DFT results

formula & space group & case & method & remark & result \\
\hline
Lu1.3Sc0.7Si2O7 & C2/m, No. 12 & substitutionally disordered alloy & r2SCAN & - & enthalpy of mixing 3.2 meV per atom; alloy interaction parameter 0.078 eV per shared site; mass per unit volume 5.30 g/cm³; V/V_Vegard − 1 -0.1 % \\
Ti2GaC0.5N0.5 & P63/mmc & random alloy & r2SCAN & - & enthalpy of mixing -15.1 meV per atom; alloy interaction parameter -0.242 eV per shared site; mass per unit volume 5.59 g/cm³; V/V_Vegard − 1 0.0 % \\
Sb1.75Y0.25S3 & Pnma, No. 62 & substitutionally disordered alloy & r2SCAN+rVV10 & - & enthalpy of mixing 10.3 meV per atom; alloy interaction parameter 0.236 eV per shared site; mass per unit volume 4.52 g/cm³; V/V_Vegard − 1 0.2 % \\
Al2.5Bi1.5C3 & R-3m, No. 166 & substitutionally disordered alloy & r2SCAN & The cell didn't keep the structure that is given, since its atoms moved up to 2.0 Å from their sites and it was strained by 6%, so its values are those of a distorted form & enthalpy of mixing 61.5 meV per atom; alloy interaction parameter 0.459 eV per shared site; mass per unit volume 6.24 g/cm³; V/V_Vegard − 1 6.8 % \\
SrAl3In & I4/mmm, No. 139 & substitutionally disordered alloy & r2SCAN & - & enthalpy of mixing 16.4 meV per atom; alloy interaction parameter 0.109 eV per shared site; mass per unit volume 3.96 g/cm³; V/V_Vegard − 1 -0.3 % \\
W0.875Cr0.125Te2 & P63/mmc & random alloy & r2SCAN+rVV10 & - & enthalpy of mixing 15.7 meV per atom; alloy interaction parameter 0.432 eV per shared site; mass per unit volume 9.08 g/cm³; V/V_Vegard − 1 0.0 % \\
Ta0.5Hf0.5Al3 & I4/mmm, No. 139 & substitutionally disordered alloy & r2SCAN & - & enthalpy of mixing 1.4 meV per atom; alloy interaction parameter 0.022 eV per shared site; mass per unit volume 6.64 g/cm³; V/V_Vegard − 1 -0.1 % \\
In0.733Ru0.267Sb & F-43m, No. 216 & substitutionally disordered alloy & r2SCAN+rVV10 & - & enthalpy of mixing 69.4 meV per atom; alloy interaction parameter 0.710 eV per shared site; net magnetic spin moment μ_spin 0.00 μB/atom; mass per unit volume 6.10 g/cm³; V/V_Vegard − 1 -0.4 % \\
CaZn3.7Pt1.3 & P6/mmm & random alloy & r2SCAN & - & enthalpy of mixing -172.4 meV per atom; alloy interaction parameter -1.075 eV per shared site; mass per unit volume 8.57 g/cm³; V/V_Vegard − 1 0.0 % \\
Y0.5La0.5OF & P4/nmm, No. 129 & substitutionally disordered alloy & r2SCAN & - & enthalpy of mixing 21.9 meV per atom; alloy interaction parameter 0.262 eV per shared site; mass per unit volume 5.58 g/cm³; V/V_Vegard − 1 0.4 % \\
Pt2.25Sc0.75In & Pm-3m, No. 221 & substitutionally disordered alloy & r2SCAN & The cell didn't keep the structure that is given, since its atoms moved up to 1.0 Å from their sites and it was strained by 8%, so its values are those of a distorted form & enthalpy of mixing -314.2 meV per atom; alloy interaction parameter -2.235 eV per shared site; net magnetic spin moment μ_spin 0.00 μB/atom; mass per unit volume 13.95 g/cm³; V/V_Vegard − 1 -0.4 % \\
ZrGe0.35Si0.65O4 & I41/a, No. 88 & substitutionally disordered alloy & r2SCAN & - & enthalpy of mixing 3.9 meV per atom; alloy interaction parameter 0.103 eV per shared site; mass per unit volume 5.46 g/cm³; V/V_Vegard − 1 0.1 % \\